| Formula | Symmetry | Method | Remark | Result |
|---|---|---|---|---|
| Li3RhO3 | R-3 | r²SCAN | - | unit cell volume (hexagonal axes, Z = 6) 374.6 Å³ |
| rhombohedral CuSbTe2 | #160 | PET-MAD-S 1.6 (machine-learned potential) | - | cell volume V (hexagonal axes) 383.0 Å³; number of atoms in the cell 12; volume per atom 31.92 Å³ |
| ScAgTe2 | P-4m2 | BEEF-vdW | doubtful: it relaxed to a cell whose proportions differ from the given one's by over 8% | volume of the conventional unit cell (4 atoms) 141.0 Å³; volume per atom 35.24 Å³ |
| U2Mo3Ge4 | P21/c | r²SCAN | - | unit-cell volume 323.8 Å³; number of formula units Z 2; volume per atom 17.99 Å³ |
| monoclinic As2BiSbTi2 | #8 | BEEF-vdW | - | volume of the unit cell (Z = 2) 244.4 Å³ |
| orthorhombic BCo | #62 | r²SCAN | - | unit cell volume (Z = 4) 60.40 Å³ |
| MoTaS3Se | P-6m2 | PBE+D3(BJ) | - | cell volume (12 atoms) 224.1 Å³ |
| SnGe | P3m1 | PET-OMat-S (machine-learned potential) | - | cell volume 241.5 Å³; number of formula units Z 4 |
| orthorhombic CsH4KRb2 | #65 | PET-OMat-S (machine-learned potential) | - | conventional cell volume 444.5 Å³; number of formula units Z 2 |
| Cd31WSe32 | Pm-3m | r²SCAN | - | conventional cell volume 1468 Å³; number of atoms in the cell 64 |
| monoclinic CoNi4Pd | #10 | HSE06 | doubtful: it relaxed to a cell whose proportions differ from the given one's by over 8% | unit cell volume 72.94 Å³; number of formula units Z 1 |
| tetragonal In2Ni9Zn | #123 | PBEsol | - | cell volume (12 atoms) 143.7 Å³ |
| L10 IrTa | - | PBEsol+SOC | - | unit cell volume (2 atoms) 31.22 Å³ |
| trigonal AlI6InO18 | #143 | SevenNet-0+D3(BJ) (machine-learned potential) | - | unit-cell volume (26 atoms) 390.8 Å³; volume per atom 15.03 Å³ |
| rhombohedral AgAlSSe | #160 | r²SCAN | - | volume of the unit cell (hexagonal axes) 281.2 Å³; number of formula units Z 3; volume per atom 23.43 Å³ |
| cubic Be3Ni | #221 | r²SCAN | - | unit-cell volume 33.55 Å³; number of atoms in the cell 4; volume per atom 8.388 Å³ |
| trigonal Ge3Si | #156 | GFN1-xTB (tight binding) | - | volume of the conventional unit cell (8 atoms) 189.7 Å³ |
| trigonal In2S | #164 | HSEsol+SOC | - | cell volume V (Z = 1) 72.87 Å³ |
| Hf2ReIr | P4/mmm | r²SCAN | - | unit cell volume 69.32 Å³; number of formula units Z 1 |
| rhombohedral C3Ge2Sn5 | #160 | MACE-MPA-0 (machine-learned potential) | - | unit cell volume (hexagonal axes, 30 atoms) 600.8 Å³ |
| Hg2AsI | P3m1 | SevenNet-0 (machine-learned potential) | - | volume of the unit cell (4 atoms) 122.5 Å³ |
| Ti6Mn3TlIn2 | Cmmm | vdW-DF3-opt2 | - | volume of the conventional unit cell 382.5 Å³; number of atoms in the cell 24 |
| rhombohedral BrLiY | #166 | r²SCAN+D4 | - | unit cell volume (hexagonal axes, 18 atoms) 480.6 Å³; volume per atom 26.70 Å³ |
| orthorhombic K3P11 | #60 | r²SCAN+rVV10 | - | volume of the unit cell (56 atoms) 1486 Å³ |